Computed values

crystal & symmetry & method & calculated energy gap [eV] \\
\hline
Pt$_7$CoGe$_4$ & Pm & DFT-r2SCAN & 0.00 \\